Sr2Al2O5 in Ima2, Cl-on-O substitution (Cl_{O}), Wyckoff 8c, x = 0.14, y = 0.05, z = 0.49, in the chemical potential limit that most favors the defect; r²SCAN with HSE06 band edges; defect formation energy of the +1 charge state for E_F at the valence band edge: -0.33 eV; defect formation energy of the 0 charge state for E_F at the valence band edge: 3.66 eV; defect formation energy of the -1 charge state for E_F at the valence band edge: 7.83 eV
Sb2S3 in P-1, P-on-S substitution (P_{S}), Wyckoff 2i, x = 0.28, y = 0.43, z = 0.61, growth conditions giving the defect its lowest formation energy; r²SCAN+rVV10 with HSE06 band edges; defect formation energy of the +1 charge state for E_F at the valence band edge: 0.28 eV; defect formation energy of the 0 charge state for E_F at the valence band edge: 1.49 eV; defect formation energy of the -1 charge state for E_F at the valence band edge: 2.46 eV
CaIr2P2 in P3221, interstitial H atom (H_{i}), in the growth regime where the defect forms most readily; r²SCAN with HSE06 band edges (remark: further charges may be stable); defect formation energy of the +1 charge state for E_F at the valence band edge: 0.91 eV; defect formation energy of the -1 charge state for E_F at the valence band edge: 2.32 eV
wurtzite CdSe, Br-on-Se substitution (Br_{Se}), in the growth regime where the defect forms most readily; r²SCAN+rVV10 with HSE06 band edges (remark: further charges may be stable); defect formation energy of the +1 charge state for E_F at the valence band edge: -1.01 eV; defect formation energy of the 0 charge state for E_F at the valence band edge: 0.56 eV
Hg2Ge2AsP3 in C2, La-on-Hg substitution (La_{Hg}), in the growth regime where the defect forms most readily; r²SCAN with HSE06 band edges; defect formation energy of the +1 charge state for E_F at the valence band edge: 1.71 eV; defect formation energy of the 0 charge state for E_F at the valence band edge: 2.19 eV
TaVO5 in P21/c, vacant Ta site (Va_{Ta}), 4e (0.44, 0.75, 0.8), under optimal growth conditions for forming this defect; r²SCAN with HSE06 band edges (remark: further charges may be stable); defect formation energy of the -4 charge state for E_F at the valence band edge: 16.65 eV; defect formation energy of the -5 charge state for E_F at the valence band edge: 18.59 eV
MgZn2O3 in Imm2, Al-on-Mg substitution (Al_{Mg}), in the growth regime where the defect forms most readily; r²SCAN with HSE06 band edges; defect formation energy of the +1 charge state for E_F at the valence band edge: -2.68 eV; defect formation energy of the 0 charge state for E_F at the valence band edge: 0.46 eV
MgSiAsP in I212121, Al-on-Si substitution (Al_{Si}), in the growth regime where the defect forms most readily; r²SCAN with HSE06 band edges; defect formation energy of the +1 charge state for E_F at the valence band edge: 1.63 eV; defect formation energy of the 0 charge state for E_F at the valence band edge: 1.50 eV; defect formation energy of the -1 charge state for E_F at the valence band edge: 1.54 eV
ferroelectric LiNbO3 in R3c, Zr-on-Li substitution (Zr_{Li}), in the growth regime where the defect forms most readily; r²SCAN with HSE06 band edges (remark: further charges may be stable); defect formation energy of the +3 charge state for E_F at the valence band edge: -10.76 eV; defect formation energy of the +2 charge state for E_F at the valence band edge: -6.55 eV
Sr7GeN6 in Pbcn, Al-on-Ge substitution (Al_{Ge}), host decomposition products as atomic reservoirs; r²SCAN with HSE06 band edges; defect formation energy of the 0 charge state for E_F at the valence band edge: 1.40 eV; defect formation energy of the -1 charge state for E_F at the valence band edge: 2.01 eV
La2MgTiO6 in P21/c, Mg on La's site, in the growth that favours it most; r²SCAN with HSE06 band edges (remark: further charges may be stable); defect formation energy of the +1 charge state for E_F at the valence band edge: 1.83 eV; defect formation energy of the -1 charge state for E_F at the valence band edge: 3.62 eV
HgCd3Se4 in Pmn21, Cd self-interstitial (Cd_{i}), in the growth regime where the defect forms most readily; r²SCAN+rVV10 with HSE06 band edges (remark: further charges may be stable); defect formation energy of the +2 charge state for E_F at the valence band edge: -0.07 eV; defect formation energy of the +1 charge state for E_F at the valence band edge: 1.03 eV; defect formation energy of the 0 charge state for E_F at the valence band edge: 2.16 eV
CsAg5Te3 in P42/mnm, N-on-Te substitution (N_{Te}), Wyckoff 8i, x = 0.18, y = 0.61, z = 0, growth conditions giving the defect its lowest formation energy; r²SCAN+rVV10 with HSE06 band edges (remark: further charges may be stable); defect formation energy of the +1 charge state for E_F at the valence band edge: 5.27 eV; defect formation energy of the -1 charge state for E_F at the valence band edge: 5.00 eV
La4N2Se3 in C2/c, Mn-on-La substitution (Mn_{La}), Wyckoff site 8f, x = 0.16, y = 0.42, z = 0.57, optimal growth conditions for forming this defect; r²SCAN+rVV10 with HSE06 band edges (remark: further charges may be stable); defect formation energy of the -1 charge state for E_F at the valence band edge: 3.02 eV
BiScTe3 in R3m, Te self-interstitial (Te_{i}), in the growth regime where the defect forms most readily; r²SCAN+rVV10 with HSE06 band edges (remark: further charges may be stable); defect formation energy of the +4 charge state for E_F at the valence band edge: 2.47 eV; defect formation energy of the +3 charge state for E_F at the valence band edge: 2.04 eV; defect formation energy of the +2 charge state for E_F at the valence band edge: 1.69 eV; defect formation energy of the +1 charge state for E_F at the valence band edge: 1.83 eV; defect formation energy of the 0 charge state for E_F at the valence band edge: 2.15 eV; defect formation energy of the -2 charge state for E_F at the valence band edge: 3.38 eV
4H-ZnS in P63mc, In-on-Zn substitution (In_{Zn}), 2a site at x = 0, y = 0, z = 0, growth conditions giving the lowest defect formation energy; r²SCAN with HSE06 band edges (remark: further charges may be stable); defect formation energy of the +1 charge state for E_F at the valence band edge: -1.49 eV; defect formation energy of the -1 charge state for E_F at the valence band edge: 4.66 eV